Calculated properties

1. ScMn6Si6 (space group P6/mmm), (10-11) surface: r²SCAN surface formation energy 2.00 J/m^2
2. Hf2CuGe4 (space group Cmcm), (010) surface, ending in Ge over Hf: r²SCAN surface formation energy 1.32 J/m^2
3. SrO3 (space group Aea2), (120) surface: r²SCAN (remark: may be polar) surface formation energy 0.88 J/m^2
4. Ru2NiCu5 (space group P3m1), (11-20) surface, 6.4 Å film: HISS (remark: doubtful: it includes the strain energy of another functional's geometry) surface formation energy 1.94 J/m^2
5. Hf5N2 (100) surface (space group C2/c, No. 15), terminated by half a layer of Hf over Hf and N: r²SCAN surface formation energy 2.22 J/m^2
6. ZnSi2 (11-24) surface (space group P63/mmc, No. 194): r2SCAN+D4 surface formation energy 0.75 J/m^2
7. Mg3Ni7As4 (001) surface (space group C2/m, No. 12), no spin: r²SCAN surface formation energy 1.13 J/m^2
8. ScZr2Ni2 (20-1) surface (space group C2/m, No. 12), no spin: r²SCAN surface formation energy 1.67 J/m^2
9. BaZnSbP (100) surface (space group P4/nmm, No. 129): r2SCAN+rVV10 surface formation energy 0.67 J/m^2
10. Nb12InPbSi4C6 (11-21) surface (space group P-6, No. 174): r²SCAN surface formation energy 1.99 J/m^2
11. WRh3 (10-11) surface (space group P63/mmc, No. 194), terminated by 2 Rh over WRh: r²SCAN surface formation energy 2.96 J/m^2
12. LaAlGe2 (001) surface (space group Cmcm, No. 63), 11.8 Å film: HSE (remark: doubtful: it includes the strain energy of another functional's geometry) surface formation energy 0.53 J/m^2
13. IrVO5 (20-1) surface (space group C2/c, No. 15): r²SCAN surface formation energy 1.03 J/m^2
14. HfMn2P2 (100) surface (space group I4/mmm, No. 139), 3.8 Å film: PBEsol+SOC (remark: doubtful: it includes the strain energy of another functional's geometry) surface formation energy 2.21 J/m^2
15. Y8Al (110) surface (space group I4/mmm, No. 139), 7.4 Å film: r²SCAN surface formation energy 1.05 J/m^2
16. Zn11I2O18 (space group P-3), (0001) surface: r²SCAN surface formation energy 0.40 J/m^2
17. TiZn2Sn (001) surface (space group P4/mmm, No. 123): r²SCAN surface formation energy 1.16 J/m^2
18. In4SnSe4 (210) surface (space group Pa-3, No. 205): r²SCAN surface formation energy 0.51 J/m^2
19. laffittite (AgHgAsS3), (010) surface plane, terminated by S over Hg: r²SCAN surface formation energy 0.23 J/m^2
20. Magnéli phase V6O11 (102) surface: r2SCAN+U+rVV10 surface formation energy 1.21 J/m^2
21. ScInAl2O6 (01-12) surface (space group R3, No. 146): r²SCAN (remark: may be polar) surface formation energy 1.66 J/m^2
22. SrNiCuSi (11-20) surface (space group R3m, No. 160), 10.1 Å film: optPBE-vdW (remark: doubtful: it includes the strain energy of another functional's geometry) surface formation energy 1.15 J/m^2
23. CaLaMgTaO6 (11-3) surface (space group P21, No. 4): r²SCAN surface formation energy 1.44 J/m^2
24. ordered Cs2SbI1.5Cl4.5 (110) surface (space group P4mm, No. 99): r²SCAN surface formation energy 0.17 J/m^2